{"compound": "TaRuSb", "space_group": "F-43m", "method": "r²SCAN", "theoretical direct band gap with SOC [eV]": 2.01}
{"compound": "CsHg2Cl4", "space_group": "P-1", "method": "r²SCAN+rVV10", "mean Bader basin volume V_Bader of Cs [Å^3]": 38.5, "mean Bader basin volume V_Bader of Hg [Å^3]": 25.6, "mean Bader basin volume V_Bader of Cl [Å^3]": 30.6}
{"compound": "Zr2VTe4", "space_group": "P-1", "method": "PBEsol+DMFT", "long-time d-shell moment in the paramagnet (maximum over sites) [μB]": 2.623, "largest instantaneous d-shell magnetic moment [μB]": 2.929}
{"compound": "FeGeS", "space_group": "P2_1/c", "method": "r²SCAN", "shear modulus [GPa]": 118, "modulus of elasticity [GPa]": 276, "Poisson's ratio (μ)": 0.17, "theoretical density [g cm⁻³]": 6.35, "hydrostatic bulk modulus [GPa]": 139, "universal anisotropy index A^U": 0.39}
{"compound": "W2RuB2", "space_group": "P4/mnc", "method": "r²SCAN", "imaginary part of the interband dielectric function at 0.5 eV": 78, "imaginary part of the interband dielectric function at 0.75 eV": 53, "imaginary part of the interband dielectric function at 1 eV": 60, "imaginary part of the interband dielectric function at 1.25 eV": 60, "imaginary part of the interband dielectric function at 1.5 eV": 51, "imaginary part of the interband dielectric function at 2 eV": 36}
{"compound": "Sn3O4", "space_group": "P2_1/c", "system": "mobile electrons", "method": "r²SCAN + SOC", "Seebeck coefficient at 300 K and a carrier concentration of 1e+18 cm⁻³ [μV/K]": -498, "Seebeck coefficient at 300 K and a carrier concentration of 1e+19 cm⁻³ [μV/K]": -302, "Seebeck coefficient at 300 K and a carrier concentration of 1e+20 cm⁻³ [μV/K]": -124, "Seebeck coefficient at 300 K and a carrier concentration of 1e+21 cm⁻³ [μV/K]": -26}
{"compound": "Ba3LaZn4", "space_group": "P4/mmm", "method": "r²SCAN", "mean Bader basin volume V_Bader of Ba [Å^3]": 30.9, "mean Bader basin volume V_Bader of La [Å^3]": 26.8, "mean Bader basin volume V_Bader of Zn [Å^3]": 33.6}
{"compound": "Ga2B5P6Sb", "space_group": "R3m", "system": "neutral Sb-on-Ga antisite (3-fold site), 42-atom cell", "method": "HSE06", "theoretical largest spacing between adjacent energy levels near the Fermi level [eV]": 0.255, "theoretical energy gap between occupied and unoccupied states [eV]": 0.255}
{"compound": "Ti8Sn2Sb", "space_group": "C2/m", "method": "r²SCAN", "electronic density of states at the Fermi level N(EF) [per eV per atom]": 0.56}
{"compound": "ordered Mg0.5Cd0.25Hg0.25Te", "space_group": "P3m1", "system": "under biaxial strain of -2% in the (0001) plane", "method": "PBEsol", "remark": "without LO-TO splitting", "highest phonon wavenumber at q = 0 (without LO–TO splitting) [1/cm]": 273}
{"compound": "MgSc2S4(100) covered by In2O3(100)", "method": "r²SCAN+rVV10 with HSE06 band edges", "valence band offset of In2O3 with respect to MgSc2S4 [eV]": -1.18, "conduction band offset of In2O3 with respect to MgSc2S4 [eV]": -1.19}
{"compound": "MgAg2SnSe4", "space_group": "I-42m", "system": "under biaxial strain of +0.5% in the (100) plane", "method": "SevenNet-l3i5+D3(BJ) (machine-learned potential)", "lowest q = 0 optical phonon frequency ν_opt (minus sign if imaginary) [1/cm]": 26.45}
{"compound": "Ga4Sb3As", "space_group": "I-42m", "system": "Sb on Ga's site", "method": "r²SCAN+rVV10 with HSE06 band edges", "double donor level (+2/+1) above Ev [eV]": 0.28, "double donor level (+2/+1) below Ec [eV]": 0.59, "donor level (+1/0) above Ev [eV]": 0.63, "donor level (+1/0) below Ec [eV]": 0.24}
{"compound": "ScNiPdIn", "space_group": "F-43m", "method": "HSE06", "incompressibility [GPa]": 127}
{"compound": "Pt2GaSn", "space_group": "Pnma", "method": "r²SCAN", "mean net atomic charge of Pt from Bader analysis [e]": -0.87, "mean net atomic charge of Ga from Bader analysis [e]": 0.79, "mean net atomic charge of Sn from Bader analysis [e]": 0.95}
{"compound": "YTl2BiSe3S", "space_group": "Pm", "method": "PBEsol", "me* [m0]": 0.19}
{"compound": "Ca2PtAu", "space_group": "Amm2", "system": "[100] axis strained uniaxially by +1.2%", "method": "vdW-DF2", "volume [Å^3/atom]": 26}
{"compound": "Ca3Si2P4", "space_group": "P21/c", "system": "at 600 K", "method": "r²SCAN", "median mean free path of heat carriers [nm]": 23, "median phonon group velocity (heat-carrying modes) [km s⁻¹]": 3.6, "median relaxation time of heat-carrying phonons [ps]": 6.2}
{"compound": "LaCo2Si", "space_group": "P6_3/mmc", "method": "r²SCAN", "mean Bader basin volume V_Bader of La [Å^3]": 24.8, "mean Bader basin volume V_Bader of Co [Å^3]": 15.1, "mean Bader basin volume V_Bader of Si [Å^3]": 19.2}
{"compound": "CaAg2GeS4", "space_group": "I222", "system": "[100] axis strained uniaxially by +1.5%", "method": "r²SCAN", "volume [Å^3/atom]": 22}
{"compound": "Bi2MgS4", "space_group": "C2/m", "system": "at 300 K", "method": "r²SCAN", "percentage ratio of third-order to harmonic forces under classical thermal sampling": 18, "percent 4-phonon contribution to τ⁻¹ of heat-carrying phonons": 10, "tunnelling contribution as a percentage of thermal conductivity": 14}
{"compound": "D03 Ta3W", "method": "r²SCAN", "reflectivity for light of wavelength 450 nm [%]": 47, "reflectivity for light of wavelength 550 nm [%]": 45, "reflectivity for light of wavelength 633 nm [%]": 47, "reflectivity for light of wavelength 650 nm [%]": 48}
{"compound": "MnTiO3", "space_group": "Pnma", "method": "r²SCAN+U", "E(VB) − E(VB−1) in the spin channel of the valence-band maximum [eV]": 0.00}
{"compound": "amorphous Ta52Ba19La17Ge12 oxide", "method": "r²SCAN+rVV10", "remark": "a learned potential made the glass", "mean Born charge of Ba [e]": 2.86, "mean Born charge of Ge [e]": 3.64, "mean Born charge of La [e]": 4.32, "mean Born charge of O [e]": -2.30, "mean Born charge of Ta [e]": 5.45}
{"compound": "MoS2", "space_group": "P-6m2", "system": "under biaxial strain of +1.5% in the (0001) plane", "method": "rev-vdW-DF2", "strain energy per atom [meV per atom]": 6.624, "mean in-plane stress σ∥ (positive = tensile) [GPa]": 3.763}
{"compound": "K3IBr2", "space_group": "P-3m1", "method": "r²SCAN+rVV10 shifted to the HSE06 gap", "long-wavelength refractive index": 1.66, "optical permittivity ε_opt": 2.75, "n(589 nm)": 1.69, "optical birefringence (λ → ∞)": 0.002, "Δn at 589 nm": 0.003, "reciprocal dispersive power": 33}
{"compound": "ordered Rb1.5Na0.5IrO4", "space_group": "C2/m", "method": "r²SCAN", "size of the spin moment per iridium atom with spin-orbit interaction included [μB]": 0.30}
{"compound": "LaCrO4", "space_group": "I4_1/amd", "method": "r²SCAN+U", "average on-site force constant of La [N/m]": 189, "average on-site force constant of Cr [N/m]": 726, "average on-site force constant of O [N/m]": 217}
{"compound": "Hf2S(10-10)/PtS(100)", "method": "r²SCAN+rVV10", "remark": "this method failed a lab check: work of separation", "work of separation [J m⁻²]": 3.21}
{"compound": "Ga5Al3N4P4", "space_group": "Pm", "system": "neutral P vacancy (site 4 of 4), 32-atom cell", "method": "PBEsol+D3", "theoretical energy gap between occupied and unoccupied states [eV]": 0.000}
{"compound": "CaMg2Zn12GeF32", "space_group": "C2", "method": "HSE06", "theoretical VBM–CBM gap [eV]": 4.7}
{"compound": "BaMn2Sn2", "space_group": "I4/mmm", "method": "r²SCAN", "Sn 5p orbital occupancy per atom": 3.7, "mean energy of the filled tin 5p states measured from the Fermi level [eV]": -2.35}